1. Pb3SnTe4 (space group P4/mmm): r2SCAN unit cell volume (8 atoms) 274.3 Å³
2. Li7NbO6 (space group R3): PET-OMat-S (machine-learned potential) volume of the unit cell (hexagonal axes) 398.4 Å³, number of atoms in the cell 42
3. Sb2AuTe4 (space group P3m1): r2SCAN+rVV10 cell volume (7 atoms) 219.1 Å³, volume per atom 31.30 Å³
4. CsPt4Al4 (space group I4/m): r2SCAN volume of the conventional unit cell 364.7 Å³, number of formula units Z 2
5. Cd2SSe (space group P-4m2): rev-vdW-DF2 unit cell volume 110.8 Å³, number of formula units Z 1
6. wurtzite-stannite Cu2ZnSiSe4: PBEsol unit cell volume (16 atoms) 331.5 Å³
7. Ga2InAlAs4 (space group P3m1): GFN1-xTB (tight binding) cell volume V 190.7 Å³, number of formula units Z 1
8. La3YZr4O14 (space group R-3m): r2SCAN unit cell volume (hexagonal axes, Z = 3) 928.3 Å³
9. MgZn3S2Se2 (space group Pmm2): PET-OMat-S (machine-learned potential) volume of the unit cell 180.9 Å³, number of formula units Z 1, volume per atom 22.61 Å³
10. B2 TiPd (space group Pm-3m): HSE06 unit cell volume (2 atoms) 31.35 Å³
11. cubic CsSnBr3 (space group Pm-3m): LDA unit cell volume (Z = 1) 180.6 Å³
12. In2GaBi3 (space group Cm): HSE12s+SOC unit cell volume (12 atoms) 348.8 Å³